With MACE-MPA-0 (machine-learned potential), we obtain for yttrium scandium indium nitride (YScIn₂N₄) (space group #166) a cell volume V (hexagonal axes, 24 atoms) of 313.4 Å³ and a volume per atom of 13.06 Å³.